Simulation summary

* rubidium potassium gold arsenide (RbK4AuAs2) (space group R-3m, No. 166): vdW-DF-cx cell volume (hexagonal axes, 24 atoms) 773.6 Å³
* V4SiC2P (space group P-6m2): PBEsol cell volume 87.36 Å³, number of atoms in the cell 8
* Br4 Cs2 I2 Th1 (space group I4/mmm, No. 139): PET-OMat-S (machine-learned potential) cell volume 839.7 Å³, number of atoms in the cell 18
* MnFe3 (space group R-3m): PET-OMat-S (machine-learned potential) cell volume (hexagonal axes, Z = 3) 128.0 Å³
* Ta2O5 (space group Pmma): r2SCAN cell volume 174.9 Å³, number of atoms in the cell 14, volume per atom 12.49 Å³
* Cl6 I1 P1 (space group P-42_1m, No. 113): SevenNet-l3i5+D3(BJ) (machine-learned potential) cell volume 494.5 Å³, number of atoms in the cell 16
* gallium indium antimonide (Ga2InSb2) (space group P-3m1, No. 164): HSE06 cell volume 138.0 Å³, number of formula units Z 1
* Hf1 O5 S1 (space group Pnma, No. 62): SevenNet-l3i5 (machine-learned potential) cell volume 449.4 Å³, number of formula units Z 4, volume per atom 16.05 Å³
* Ga4NP3 (space group Pmm2): HSEsol cell volume 139.0 Å³, number of formula units Z 1, volume per atom 17.37 Å³
* thallium uranium fluoride (TlUF5) (space group P2_1/c, No. 14): r2SCAN+U cell volume (56 atoms) 919.5 Å³, volume per atom 16.42 Å³
* WRuCo4 intermetallic (space group F-43m, No. 216): r2SCAN (remark: doubtful) cell volume (24 atoms) 287.1 Å³
* RhPt2Mg3 intermetallic (space group P4/mmm, No. 123): rVV10 cell volume 95.14 Å³, number of atoms in the cell 6
* Fe3Al2 intermetallic (space group Fdd2, No. 43): MEAM (force field) cell volume (40 atoms) 505.1 Å³, volume per atom 12.63 Å³
* Ir3 Rh3 Ta1 V2 Zn3 (space group Imm2, No. 44): PBEsol cell volume (Z = 2) 328.5 Å³
* zirconium tungsten sulfide (ZrWS4) (space group Cm, No. 8): vdW-DF3-opt1 cell volume 231.7 Å³, number of atoms in the cell 12
* strontium yttrium tin nitride (Sr2YSnN3) (space group P4_2/mcm, No. 132): r2SCAN cell volume 549.4 Å³, number of formula units Z 4
* mercury zinc sulfide (Hg2ZnS3) (space group Cmc2_1, No. 36): r2SCAN cell volume 566.9 Å³, number of formula units Z 4
* CsCl-type AlRu: PW91 cell volume 27.14 Å³, number of atoms in the cell 2
* Sr2SnO4 (space group Cmce): HSE06 cell volume (Z = 4) 414.6 Å³
* calcite-type CdCO3: MACE-MPA-0 (machine-learned potential) cell volume (hexagonal axes) 359.4 Å³, number of atoms in the cell 30, volume per atom 11.98 Å³
* barium copper tin germanide (BaCuSn2Ge) (space group I4mm, No. 107): LDA cell volume 235.8 Å³, number of formula units Z 2
* Al1 In3 N1 Sb3 (space group Cm, No. 8): PBEsol cell volume (Z = 2) 393.9 Å³, volume per atom 24.62 Å³
* barium tungsten oxide (BaW2O6) (space group Cmcm, No. 63): r2SCAN cell volume 505.8 Å³, number of formula units Z 4, volume per atom 14.05 Å³
* HgCd2F6 (space group I4/mmm): r2SCAN+rVV10 cell volume 238.5 Å³, number of atoms in the cell 18
* TlCuI2 (space group I4/mcm): r2SCAN+rVV10 cell volume 489.6 Å³, number of formula units Z 4, volume per atom 30.60 Å³
* Ge1 Sn1 Te2 (space group Cm, No. 8): PET-MAD-S 1.6 (machine-learned potential) cell volume 489.1 Å³, number of formula units Z 4
* lutetium niobium oxide (LuNbO4) (space group I4_1/amd, No. 141): r2SCAN cell volume 338.0 Å³, number of atoms in the cell 24
* Ce1 Cl1 Mo1 O4 (space group Pc, No. 7): r2SCAN+D3 (remark: D3 may have made this false) cell volume (Z = 4) 435.1 Å³
* MgRuSn4 intermetallic (space group I4/mcm, No. 140): PBE cell volume (24 atoms) 534.4 Å³, volume per atom 22.26 Å³
* Sr4Pd5PtP6 (space group Immm): r2SCAN cell volume (Z = 2) 609.9 Å³
* Janus SnSSe (space group P3m1): PET-OMat-S+D3(BJ) (machine-learned potential) cell volume (Z = 1) 72.67 Å³, volume per atom 24.22 Å³
* thortveitite-type Mg2As2O7: PBE cell volume 275.0 Å³, number of atoms in the cell 22, volume per atom 12.50 Å³